First-principles data

At the r²SCAN level, TiCu4Zn [F-43m] shows an unscreened plasma frequency of 1.65 eV, a root-mean-square Fermi velocity of 2.29 ×10⁵ m/s and a ρ0λ product of 45.4 ×10⁻¹⁶ Ω m².
According to r2SCAN shifted to the HSE06 gap, Ba2Mg2As2O [C2/m] has a calculated E_onset − Eg of 0.44 eV, a photon energy at which the direct absorption coefficient reaches 10 μm⁻¹ of 2.71 eV, a direct optical absorption coefficient α at λ = 589 nm of 0.19 per μm and a photovoltaic efficiency limit of a 0.5 μm film from direct optical transitions of 14.2 %.
At the r2SCAN+rVV10 level, ordered GeTe0.5Se0.5 [R3m] shows a square root of the c-axis mean-square displacement (MSD) of Ge at 298 K of 0.130 Å, a 298 K rms displacement ⟨u_⊥c²⟩^(1/2) of germanium atoms of 0.122 Å, a square root of the c-axis mean-square displacement (MSD) of Te at 298 K of 0.145 Å, a 298 K rms displacement ⟨u_⊥c²⟩^(1/2) of tellurium atoms of 0.104 Å, a square root of the c-axis mean-square displacement (MSD) of Se at 298 K of 0.133 Å and a 298 K rms displacement ⟨u_⊥c²⟩^(1/2) of selenium atoms of 0.121 Å.
According to r²SCAN, Ge_{i} migration in diamond-cubic silicon (+2 charge state) (remark: In r2SCAN, at the highest saddle, a mostly empty level lies below the host's valence edge, so the defect may not quite hold this charge there) has a migration barrier in all three dimensions of 1.44 eV.
According to r²SCAN, the (311) surface of AlTi7N8 [Fm-3m] (ending in AlTi3 over 4 N) has a WF of 3.43 eV.
According to SevenNet-l3i5 (machine-learned potential), RbYIn2Br6 [R3] has an atomic volume of 42.6 Å3/atom.
According to r2SCAN+U shifted to the HSE06 gap, magnesium cobalt pyrophosphate [P2_1/c] has a long-wavelength index of refraction of 1.65, a high-frequency dielectric constant ε∞ of 2.74, a real part of the complex refractive index at 589 nm of 1.67, a long-wavelength refractive-index anisotropy of 0.021, a birefringence at a wavelength of 589 nm of 0.021 and a reciprocal dispersive power of 71.
According to r²SCAN, KBiF4 [P4/mmm] has a mass density of 5.48 g/cm3, a ΔE vs. competing phases of 23 meV/atom and a cohesive energy per atom of 3.88 eV per atom.
According to r²SCAN, CaIr2Ge2 [I4/mmm] has an electron–phonon mass-enhancement parameter λ of 0.24, a proportion of the total e-ph coupling strength λ carried by the three lowest-lying branches of 38 %, a superconducting Tc of 0.00 K, an anisotropic superconducting transition temperature of 0.00 K, a Sommerfeld constant γ including the electron-phonon factor (1 + λ) of 3.7 mJ/(K² mol of formula units) and a density of states at the Fermi level for both spins of 0.25 per eV per atom.
At the r²SCAN level, SrMg3Au2 [P6/mmm] shows a CIE 1976 lightness of 91, an a* coordinate in CIELAB color space of -1, a b* of 5 and a CIELAB chroma of 5.
According to r2SCAN shifted to the HSE06 gap, BaCuZnF7 [P2_1/c] has a photon energy at which the direct absorption coefficient reaches 1 μm⁻¹ of 3.23 eV, a calculated E_onset − Eg of 0.00 eV, a photon energy at which the direct absorption coefficient reaches 10 μm⁻¹ of 3.44 eV, a direct optical absorption coefficient α at λ = 589 nm of 0.00 per μm and a photovoltaic efficiency limit of a 0.5 μm film from direct optical transitions of 2.6 %.
At the LDA level, the (151) surface of Hf2CuGe4 [Cmcm] shows a surface formation energy of 1.72 J/m^2.
According to r2SCAN with HSE06 band edges, a native O interstitial (O_{i}) in SrSn(PO4)2 [C2/c] has a no-phonon line energy for hole trapping by the defect in charge state -1 of 3.40 eV, a relaxation energy for hole capture in charge state -1 of 2.47 eV, a vertical emission energy for radiative hole capture by the -1 state of 0.93 eV and a FWHM at room temperature of the luminescence from hole capture by a centre of charge -1 of 0.91 eV.
According to HSE, a Hg dopant on an Al site (HgAl) in Pt2PdAl [P4/mbm] (on 1 of 8 sublattice sites) (remark: doubtful: the cells may differ in a second way, such as a distortion that only some of them made, so their differences needn't come from the stated change) has a DOS within ~0.4 eV of EF of 0.381 states/eV per atom.
At the HSE06 with spin–orbit coupling level, mobile holes (h⁺) in Y5ScN6 [C2/m] shows a (S²σ/τ)_max at room temperature of 11 ×10¹⁰ W/(m K² s), a (S²σ/τ)_max at T = 600 K of 34 ×10¹⁰ W/(m K² s) and a (S²σ/τ)_max at T = 900 K of 73 ×10¹⁰ W/(m K² s).
At the GW (G0W0@PBE) level, C6H9NO4S [P21/c] shows a calculated VBM–CBM gap of 6.10 eV.
According to HSE, KTlCdGeTe4 [I222] has a calculated direct gap Eg^dir of 1.65 eV, a calculated band gap in the presence of spin-orbit coupling of 1.28 eV and a calculated smallest direct gap including spin–orbit coupling (SOC) of 1.41 eV.
At the r2SCAN+rVV10 level, rhombohedral Sb2Te2Se(0001) covered by cubic TiN(100) (remark: this method failed a lab check: work of separation) shows a work of separation of 0.581 J/m^2.
At the r²SCAN level, ScPdBC [P4/nmm] shows a mass density of 5.84 g/cm3, a ΔE vs. competing phases of 174 meV/atom, a cohesive energy per atom of 6.01 eV per atom and a total DOS at the Fermi energy of 0.21 per eV per atom.
According to r2SCAN+U, LiNbO3-type nickel titanate has a lattice vibrational free energy at 50 K of 70 meV/atom, a lattice vibrational free energy at 100 K of 69 meV/atom, a lattice vibrational free energy at 200 K of 63 meV/atom, a lattice vibrational free energy at 298 K of 49 meV/atom, a lattice vibrational free energy at 600 K of -28 meV/atom and a lattice vibrational free energy at 1000 K of -185 meV/atom.
According to r2SCAN with HSE06 band edges, a vacant Pt site (VPt) in La2MgPtO6 [P2_1/c] (in the growth environment that most promotes this defect) (remark: further charges may be stable) has a formation energy E_f of the defect with charge 0 for a Fermi level at the top of the valence band of 6.16 eV, a formation energy E_f of the defect with charge -2 for a Fermi level at the top of the valence band of 7.79 eV, a formation energy E_f of the defect with charge -3 for a Fermi level at the top of the valence band of 8.18 eV and a formation energy E_f of the defect with charge -4 for a Fermi level at the top of the valence band of 9.27 eV.
According to r²SCAN, amorphous Co-Fe-Zr-B (21 at.% Fe, 14 at.% Zr and 10 at.% B, balance Co) (remark: a learned potential made the glass) has a ρ of 7.94 g/cm3.
According to GGA-PBEsol, WTa [Cmme] (fixed WMo cell) (remark: doubtful) has an avg. Fermi velocity vF of 6.280 10⁵ m/s.
According to r²SCAN, ScW6Mo5 [Immm] has a mean Bader effective charge QB of Sc of 1.34 e, a mean Bader effective charge QB of W of -0.23 e and a mean Bader effective charge QB of Mo of 0.01 e.